{"formula": "HfS6Se2Sn3", "sg": "C2", "xc": "SevenNet-l3i5 (machine-learned potential)", "unit cell volume [Å³]": 602.8, "number of formula units Z": 2}
{"formula": "Au2Co2GaSb", "sg": "P-6m2", "xc": "GGA-PBEsol", "cell volume V [Å³]": 90.26, "number of formula units Z": 1}
{"formula": "CrMoV2", "sg": "P4/mmm", "xc": "GGA-PBEsol", "unit cell volume (4 atoms) [Å³]": 52.07}
{"formula": "ZnAl2SnO6", "sg": "P21/c", "xc": "r2SCAN+rVV10", "volume of the unit cell (40 atoms) [Å³]": 393.2}
{"formula": "F2HLi", "sg": "R-3m", "xc": "revPBE+D3(BJ)", "volume of the conventional unit cell (hexagonal axes, 12 atoms) [Å³]": 103.9}
{"formula": "Cl6In2LaNa", "sg": "R3", "xc": "GGA-PBEsol", "cell volume (hexagonal axes) [Å³]": 925.1, "number of formula units Z": 3, "volume per atom [Å³]": 30.84}
{"formula": "InSc3Se4", "sg": "R-3m", "xc": "r2SCAN+rVV10", "unit-cell volume (hexagonal axes, Z = 3) [Å³]": 541.0}
{"formula": "CrMn2B4", "sg": "Immm", "xc": "r2SCAN meta-GGA", "conventional cell volume (14 atoms) [Å³]": 113.4}
{"formula": "MgMoO4", "sg": "P21/c", "xc": "r2SCAN+rVV10", "unit cell volume [Å³]": 637.7, "number of atoms in the cell": 24}
{"formula": "Al2InSb3", "sg": "Cc", "xc": "HSEsol", "volume of the unit cell (Z = 4) [Å³]": 727.2}
{"formula": "Au3NaS2", "sg": "C2/m", "xc": "r2SCAN meta-GGA", "unit cell volume (Z = 4) [Å³]": 559.5, "volume per atom [Å³]": 23.31}
{"formula": "2H-MoSe2", "sg": "P63/mmc", "xc": "GGA-PBEsol", "unit cell volume (Z = 2) [Å³]": 121.4, "volume per atom [Å³]": 20.24}
{"formula": "Ga2In4Se3Te3", "sg": "P3m1", "xc": "MACE-MPA-0+D3(BJ) (machine-learned potential)", "volume of the unit cell [Å³]": 366.1, "number of formula units Z": 1}
{"formula": "γ-GeTe", "xc": "rev-vdW-DF2", "unit cell volume [Å³]": 216.6, "number of atoms in the cell": 8}
{"formula": "NbTi2Zr", "sg": "Pmma", "xc": "r2SCAN meta-GGA", "unit cell volume [Å³]": 152.1, "number of atoms in the cell": 8, "volume per atom [Å³]": 19.01}
{"formula": "LaZnSi", "sg": "P-6m2", "xc": "r2SCAN meta-GGA", "volume of the unit cell [Å³]": 67.86, "number of formula units Z": 1}
{"formula": "MgAgAs-type AuScSn", "xc": "r2SCAN meta-GGA", "volume of the unit cell [Å³]": 270.8, "number of atoms in the cell": 12}
{"formula": "Zr6PtSi2", "sg": "P-62m", "xc": "r2SCAN meta-GGA", "unit-cell volume (Z = 1) [Å³]": 180.4}
{"formula": "FeLi2Ni3O8", "sg": "R-3m", "xc": "PET-OMat-S (machine-learned potential)", "unit cell volume (hexagonal axes) [Å³]": 409.6, "number of atoms in the cell": 42}
{"formula": "N2VZr", "sg": "R-3m", "xc": "GGA-PBEsol", "unit-cell volume (hexagonal axes) [Å³]": 121.1, "number of atoms in the cell": 12}
{"formula": "Cd4S2SeTe", "sg": "Cm", "xc": "r2SCAN meta-GGA", "volume of the unit cell [Å³]": 456.9, "number of formula units Z": 2}
{"formula": "AcBi2Li2Rb", "sg": "P-3m1", "xc": "MACE-MPA-0 (machine-learned potential)", "conventional cell volume [Å³]": 205.5, "number of formula units Z": 1}
{"formula": "GaHf5", "sg": "Cmmm", "xc": "PET-MAD-S 1.6 (machine-learned potential)", "unit cell volume (Z = 2) [Å³]": 248.4}
{"formula": "MgNi2AuN", "sg": "P4/mmm", "xc": "MACE-MPA-0 (machine-learned potential)", "cell volume V [Å³]": 61.37, "number of formula units Z": 1}